CaCo3B [Pm-3m] | r2SCAN meta-GGA (remark: doubtful: the cell's symmetry or starting geometry may have kept it from a lower structure) | cell volume V: 65.11 Å³ | number of formula units Z: 1 | volume per atom: 13.02 Å³
IrCoSi4 [R-3m] | r2SCAN meta-GGA | unit cell volume (hexagonal axes, Z = 6): 498.9 Å³ | volume per atom: 13.86 Å³
GaBNAs [P-6m2] | PET-OMAD-S+D3(BJ) (machine-learned potential) (remark: doubtful: it relaxed to a cell whose proportions differ from the given one's by over 8%) | cell volume V (4 atoms): 60.46 Å³
AlIn3Ga2As2P4 [C2] | DFT (PBEsol) | unit cell volume: 564.0 Å³ | number of formula units Z: 2
Au6MgAl [Fm-3m] | HSE06 hybrid DFT | unit cell volume: 547.6 Å³ | number of atoms in the cell: 32 | volume per atom: 17.11 Å³
pyrophanite (manganese titanate) [R-3] | PBE0 | unit cell volume (hexagonal axes): 324.6 Å³ | number of formula units Z: 6 | volume per atom: 10.82 Å³
CsPbCl2Br [P4/mmm] | DFT (PBE) | cell volume V: 198.4 Å³ | number of atoms in the cell: 5 | volume per atom: 39.68 Å³
Mn3S4 [Fd-3m] | DFT (PBE) | cell volume: 991.9 Å³ | number of formula units Z: 8
Ba2NiTaO6 [Fm-3m] | r²SCAN+U | unit cell volume (40 atoms): 524.4 Å³
ordered Hg0.75Zn0.25S0.25Te0.75 [R3m] | r²SCAN+D4 | volume of the conventional unit cell (hexagonal axes): 741.0 Å³ | number of atoms in the cell: 24
Ti4O [R-3] | r2SCAN meta-GGA | volume of the unit cell (hexagonal axes, 45 atoms): 645.3 Å³ | volume per atom: 14.34 Å³
CuAl5Se8 [F-43m] | r2SCAN meta-GGA | cell volume (Z = 4): 1172 Å³
Cs2TeBr3Cl3 [Cm] | r²SCAN+rVV10 | cell volume: 601.9 Å³ | number of formula units Z: 2
V2W [I4/mmm] | rMS-RPBEl | volume of the conventional unit cell: 84.56 Å³ | number of atoms in the cell: 6
PbFe2F6 [P-31m] | r2SCAN meta-GGA | volume of the conventional unit cell (Z = 1): 133.6 Å³
GaAlP2 [Cm] | DFT (PBEsol) | unit-cell volume: 488.5 Å³ | number of formula units Z: 6